1. NbMoCo6 (P4/mmm): LDA+SOC DOS near EF (about ±0.2 eV) 1.174 states/eV per atom, maximum local spin moment 0.865 μB, largest absolute orbital contribution to an atom's magnetic moment 0.045 μB
2. Ca6IrZn (Amm2): r²SCAN mean atoms-in-molecules (AIM) charge on Ca 1.02 e, mean atoms-in-molecules (AIM) charge on Ir -3.27 e, mean atoms-in-molecules (AIM) charge on Zn -2.83 e